Calculated properties

compound & symmetry & theory & remark & result \\
\hline
Cu2Lu2O5 & #33 & r2SCAN+U & - & volume of the conventional unit cell (Z = 4) 449.3 Å³; volume per atom 12.48 Å³ \\
Ge3Zr5 & #193 & DFT (PBEsol) & - & unit cell volume (16 atoms) 309.0 Å³; volume per atom 19.31 Å³ \\
LiNiScSn & #216 & r2SCAN meta-GGA & - & unit cell volume (Z = 4) 248.6 Å³ \\
NaTl-type LiCd & Fd-3m & PET-MAD-S 1.6 (machine-learned potential) & - & volume of the unit cell 296.6 Å³; number of formula units Z 8 \\
Bi2O2Se (bismuth oxyselenide) & #139 & rev-vdW-DF2 & - & cell volume V (Z = 2) 187.6 Å³ \\
Ba3O9TaTi2 & #123 & DFT (PBE) & - & unit cell volume (Z = 1) 201.3 Å³ \\
RbRuHCl6 & P-1 & r2SCAN+rVV10 & - & unit cell volume 209.2 Å³; number of atoms in the cell 9 \\
Fe2Ge8MnNi & #71 & SevenNet-l3i5 (machine-learned potential) & - & volume of the unit cell (Z = 2) 416.4 Å³ \\
BiNa2Se6Ta & #148 & DFT (PBEsol) & - & conventional cell volume (hexagonal axes, 30 atoms) 774.1 Å³ \\
YbZrWO6 & P4mm & LDA+U & - & cell volume (9 atoms) 118.7 Å³ \\
InAl3As2Sb2 & R3m & r2SCAN meta-GGA & - & unit cell volume (hexagonal axes) 659.3 Å³; number of formula units Z 3; volume per atom 27.47 Å³ \\
MnGaSbS & R3m & HSE06 hybrid DFT & not the ground state & unit cell volume (hexagonal axes, 12 atoms) 312.8 Å³ \\
MgO3Pd & #148 & r2SCAN meta-GGA & - & volume of the conventional unit cell (hexagonal axes, 30 atoms) 315.6 Å³; volume per atom 10.52 Å³ \\
Al4AuCuY6 & #139 & HSEsol & - & unit-cell volume (Z = 2) 541.8 Å³ \\
Ge4STe3 & R3m & MACE-MPA-0 (machine-learned potential) & - & conventional cell volume (hexagonal axes, 24 atoms) 640.5 Å³ \\
Al2Sb2ScV & #22 & DFT (PBE) & - & unit cell volume 462.2 Å³; number of atoms in the cell 24; volume per atom 19.26 Å³ \\